DFT-r2SCAN gives CrGaPtO6 [No. 102] a calculated energy gap for the semiconducting spin direction of 1.68 eV. DFT-r2SCAN gives Mo4Ta [No. 139] a Drude plasma energy ħΩ_p of 6.34 eV, a root mean square (RMS) electron velocity on the Fermi surface of 8.12 ×10⁵ m/s, a ρλ of 10.5 ×10⁻¹⁶ Ω m², an ω_p,min of 6.02 eV, a max. plasma freq. of 6.50 eV and a resistivity × MFP along the best axis of 10.3 ×10⁻¹⁶ Ω m². r²SCAN+U+rVV10 gives CoCsSbCl6 [No. 149] an energy above the ground-state hull of 72 meV per atom, a density ρ of 2.97 g/cm3 and a DFT+SOC formation energy of -1.280 eV atom⁻¹. DFT-r2SCAN predicts that Al11ZnLaO19 [No. 186] has an effective e_33 along the optimum direction of 0.53 C m⁻², a largest longitudinal piezoelectric modulus d of 1.8 pC/N, a maximum piezoelectric strain constant in shear of 1.8 pC/N, an unsigned hydrostatic piezo coefficient d_h of 1.1 pC/N, a longitudinal g_max of 17.0 mV m/N and a maximum thickness-mode electromechanical coupling coefficient k_t² of 0.8 %. r²SCAN+rVV10 predicts that the (01-15) surface of Hg7MoAs7P6 [No. 146] (remark: perhaps lowered by a distortion) has a surface energy of 0.37 J/m². r²SCAN+rVV10 predicts that Mg3Cs4Cl10 [No. 139] has a m_e* of 0.49 mₑ. r²SCAN with HSE06 band edges gives a N_O center in InY3O6 [No. 148] (Wyckoff site 18f, x = 0.03, y = 0.21, z = 0.4) a transition level (+2/0) above E_v of 1.39 eV, a transition level (+2/0) below E_c of 3.81 eV, an acceptor level (0/-1) above E_v of 2.28 eV and an acceptor level (0/-1) below E_c of 2.92 eV. vdW-DF-C09 predicts that MgCaSe2 [No. 166] has a hole effective mass m_h* harmonically averaged over directions of 0.392 mₑ. r²SCAN+rVV10 predicts that SiBr3 (hexabromodisilane) [No. 12] has a hole effective mass at 6 degrees from the crystallographic c direction of 1.2 mₑ, a valence-band hole effective mass at an angle of 6° to the reciprocal axis a* of 10 mₑ and a b-axis hole effective mass of 15 mₑ. DFT-r2SCAN gives Zr2Mn3Ge [C2/m] a Ge 4p electron count per atom (filled states) of 3.3 and a band center ε_4p − E_F of occupied Ge states of -3.62 eV. TM predicts that Zn2Mn [No. 123] (remark: not the ground state) has an E_f of 0.28 eV atom⁻¹. r²SCAN+rVV10 with HSE06 band edges predicts that Sr on Ag's site in TlAgTe [Pnma] (in the growth that favours it most) has a formation energy (charge +1, Fermi level at VBM) of 0.95 eV and a formation energy (charge 0, Fermi level at VBM) of 2.03 eV. DFT-r2SCAN predicts that In3Au2Y3 [No. 189] has an electronic density of states N(E_F) with SO coupling of 0.45 per eV per atom. DFT-r2SCAN gives Mg2Ir3P [R-3m] a volume-normalized absorption cross section of a small nanosphere in water (400–700 nm) of 13 μm²/μm³ and a volume-normalized absorption cross section of a small nanosphere in water (700–1350 nm) of 4.2 μm²/μm³. DFT-r2SCAN gives CrMnCo4Al2 [P4/mmm] a mean density of states in a window of roughly ±0.2 eV centred on E_F of 0.655 states/eV per atom, a degree of spin polarisation around E_F of 73.20 %, a polycrystalline shear modulus in the Voigt-Reuss-Hill approximation of 112.5 GPa, an isotropic Young's modulus in the Voigt–Reuss–Hill (VRH) scheme of 285.1 GPa, an elastic constant C11 of 390.9 GPa and an elastic constant C12 of 64.24 GPa. PET-OMat-S (machine-learned potential) gives CdZnNi2Mg4Ba2 [No. 99] an E_f of -0.11 eV atom⁻¹. r²SCAN+rVV10 gives the NdCd(100)/FeAl3Si2(001) interface a work of separation W_sep of 2.98 J/m², a shortest distance across the interface of 2.83 Å and a contact potential difference Φ(film) − Φ(substrate) of -1.79 eV. optB88-vdW gives the (10-10) surface of Ca7Ba2 [No. 162] (11.9 Å thick film) a mean density of states in a window of roughly ±0.2 eV centred on E_F of 1.295 states/eV per atom. r²SCAN+U+rVV10 gives Ti6CBr12 [No. 2] a Ti 3d electron count per atom (filled states) of 2.6, a Ti 3d-band center vs. VBM (occupied states) of -2.27 eV, a C 2p electron count per atom (filled states) of 3.5, a C 2p-band center vs. VBM (occupied states) of -3.21 eV, a Br 4p electron count per atom (filled states) of 5.4 and a Br 4p-band center vs. VBM (occupied states) of -3.50 eV. r²SCAN with HSE06 band edges gives S on F's site in K5Y2Si4O13F [P21/m] a zero-phonon line energy E_ZPL for capture of an electron by the defect with charge 0 of 4.08 eV, a structural relaxation energy after a defect of charge 0 captures an electron of 0.95 eV, an average phonon energy for electron capture in charge state 0 of 56 meV, a lower bound on the electron–phonon coupling strength (Huang–Rhys S) for electron capture at defect charge 0 of 17.0 and a PL peak position for radiative electron capture by the 0 charge state of 3.13 eV. r²SCAN+rVV10 predicts that Fm-3m ScN(100) on Pna21 MgSiN2(100), fit 2 has a work of separation W_sep of 1.61 J/m², a shortest distance across the interface of 1.84 Å and a potential step due to the interface dipole of -0.875 eV. DFT-HSE06 predicts that Cu2ThP2 [No. 164] has a calculated E_g of 0.38 eV. r²SCAN+rVV10 gives CaSr2Se3 [No. 71] (absolute temperature 600 K) a frequency ω at which the normalized cumulative κ_L reaches 50% of 63 1/cm and a frequency ω at which the normalized cumulative κ_L reaches 90% of 115 1/cm. r²SCAN+rVV10 gives the hexagonal Co(0001)/CdCl2(0001) interface, fit 2 a shortest distance across the interface of 2.58 Å and a potential step due to the interface dipole of 0.705 eV.